DFT results

With r²SCAN+rVV10, we obtain for I6 Na2 Pu1 Tl1 (R3) a sizes of spin moments (with spin-orbit coupling, Pu) of 4.76 μB and a net spin moment (with spin-orbit coupling) of 4.87 μB per formula unit.
With r²SCAN + spin-orbit coupling, we obtain for Li4MnSbO6 (C2) a magnetic anisotropy constant of 0.038 MJ/m³ and a magnetic anisotropy energy of 0.027 meV per magnetic atom.
With r²SCAN+rVV10 with HSE06 band edges, we obtain for the point defect Vac_Se in C₁₅H₁₅NSe₂ (P1̄) (Wyckoff position 2i (0.29, 0.69, 0.33), chemical potentials set by the decomposition products) a formation energy with Fermi level at valence band top (charge 0) of 0.12 eV, a formation energy with Fermi level at valence band top (charge -1) of 4.42 eV and a formation energy with Fermi level at valence band top (charge -2) of 8.16 eV.
With SCAN+rVV10, we obtain for C2 Hf3 Mo1 Si2 (P3m1) a computed band gap of 0.00 eV.
With r2SCAN meta-GGA, we obtain for Au3 Ba3 Sr1 (P2₁/m) a nearest neighbours (Ba–Au) of 3.19 Å and a nearest neighbours (Sr–Au) of 3.22 Å.
Calculations on Ca2 Pd4 Si3 (Cmce) with r2SCAN meta-GGA yield a states at the Fermi level of 0.43 per eV per atom.
Calculations on As1 Co1 O1 Sm1 (P4/nmm) with r2SCAN meta-GGA yield a permittivity at 633 nm (ε1) of 2.3 and a permittivity at 633 nm (ε2) of 10.
With r²SCAN + spin-orbit coupling, we obtain for hole-type charge carriers in Cu1 La3 S7 Sn1 (P6₃) a highest power factor over relaxation time (300 K) of 6.4 ×10¹⁰ W/(m K² s), a highest power factor over relaxation time (600 K) of 7.4 ×10¹⁰ W/(m K² s) and a highest power factor over relaxation time (900 K) of 7.1 ×10¹⁰ W/(m K² s).
With r²SCAN+rVV10, we obtain for Cmcm VB(010) on F-43m AlP(110) (remark: this method failed a lab check: work of separation) a work of separation of 3.02 J/m².
With r2SCAN meta-GGA, we obtain for the (001) surface of F1 O2 Rb1 S1 (P2₁/m) (terminated by 2 O over Rb) a filled surface states above valence top of 0.12 eV and a tensile surface stress averaged over directions of 0.3 N/m.
Calculations on a-HfO₂ with a crystalline W₃MoN₄ overlayer, with 4.5 interfacial O atoms per nm² with r2SCAN meta-GGA (remark: a learned potential made the glass; this method failed its lab check) yield an effective work function of 4.855 eV.
Calculations on Al5 Ni1 Y1 (P4/mmm) with r2SCAN meta-GGA yield a nearest neighbours (Ni–Al) of 2.47 Å, a nearest neighbours (Al–Al) of 2.61 Å and a nearest neighbours (Y–Al) of 2.97 Å.